First-principles data

## Nb<sub>3</sub>Ag (space group Cmmm)
GGA-PBEsol results
unit cell volume (Z = 2): 137.9 Å³